First-principles data

r2SCAN+U gives Cs3Cr2Br2Cl7 (Cm) (remark: the magnetic order is undecided) a magnetic moment per formula unit of 0.00 μB.

r²SCAN predicts that Gd2 N3 Zr2 (C2/m, #12) has a magnetic moment per formula unit of 0.00 μB.

r²SCAN gives In1 K3 La2 O6 (C2/m, #12) a magnetic moment per formula unit of 0.00 μB.

r²SCAN gives Co1 Cu1 Ru1 Ti1 (F-43m, #216) (remark: another spin order may be lower) a magnetic moment per formula unit of 1.48 μB.